Calculated properties

- tetragonal Y8Ir6CuAu [No. 139]: BEEF-vdW near-Fermi-level density of states (DOS, window half-width ≈ 0.4 eV) 0.535 states/eV per atom, mixing energy relative to Y4Ir3Au and Y4Ir3Cu in the P4/mmm structure 0.112 meV per atom
- orthorhombic LaHfGe [No. 69]: hybrid DFT (HSE06) near-Fermi-level density of states (DOS, window half-width ≈ 0.4 eV) 0.954 states/eV per atom